Calculated properties

Within r²SCAN+rVV10, BiAlTe3 (R3m) is found to have an energy of exfoliation of 16.8 meV/Å^2.